PtPdRhHf (Pmmm) by r2SCAN -> formation energy per atom -0.95 eV per atom
USbTe (P4/nmm) by PBEsol -> formation energy per atom -0.46 eV per atom
AlIn2As3 (C2) by r2SCAN+D3(BJ) -> formation energy per atom -0.44 eV per atom
CuPdCa (Imma) by r2SCAN -> formation energy per atom -0.49 eV per atom
Os2B (P63/mmc) by r2SCAN -> formation energy per atom -0.12 eV per atom
HgC2N2 (I-42d) by r2SCAN+rVV10 -> formation energy per atom 0.57 eV per atom [lab value: formation enthalpy 62.8 kcal/mol (298 K)]
AgZn2Al (R-3m) by r2SCAN -> formation energy per atom 0.00 eV per atom
Y2Li3CsS5 (Cmcm) by r2SCAN -> formation energy per atom -1.97 eV per atom
Li4Be3P3O12I (P-43n) by r2SCAN -> formation energy per atom -2.62 eV per atom
Sn5Al4Li9 (P-3m1) by r2SCAN -> formation energy per atom -0.20 eV per atom
Ru3Ge2 (P21/m) by r2SCAN -> formation energy per atom -0.13 eV per atom
AgPd2Fe (R-3m) by r2SCAN -> formation energy per atom -0.08 eV per atom
RbC8 (Fddd) by BLYP -> formation energy per atom -0.02 eV per atom [lab value: formation enthalpy -48.5 kJ/mol (from graphite and excess metal)]
Co3Al2 (R-3m) by PET-OMat-S (machine-learned potential) -> formation energy per atom -0.33 eV per atom
WTa2HfC4 (R3m) by SG4 -> formation energy per atom -0.60 eV per atom
HgBa2F6 (P21/c) by r2SCAN -> formation energy per atom -3.30 eV per atom
GaIrFeHf (F-43m) by r2SCAN -> formation energy per atom -0.54 eV per atom
AgTlSeO4 (I-4) by r2SCAN -> formation energy per atom -0.68 eV per atom
V2Hf2CN2 (Imm2) by MACE-MPA-0 (machine-learned potential) -> formation energy per atom -1.02 eV per atom
Sc2HfCo2 (C2/c) by r2SCAN -> formation energy per atom -0.14 eV per atom
Ga6Sr (P4/mmm) by HSE06 (remark: doubtful: it includes the strain energy of another functional's geometry) -> formation energy per atom -0.28 eV per atom
Nb2Pt3S8 (P-3m1) by rVV10 -> formation energy per atom -0.67 eV per atom
SrB2Se4 (Cccm) by LDA (remark: doubtful: it includes the strain energy of another functional's geometry) -> formation energy per atom -0.68 eV per atom
CaLaPd4Si4 (P4/mmm) by r2SCAN -> formation energy per atom -0.88 eV per atom